DFT results

crystal  space group  method  electron polaron level depth (E_CBM − ε_pol) [eV]  EST (electron) [eV]  depth of the small electron polaron state localised on copper [eV]
Li₃CuO₃  P4₂/mnm, tetragonal  r²SCAN  1.17  0.46  1.17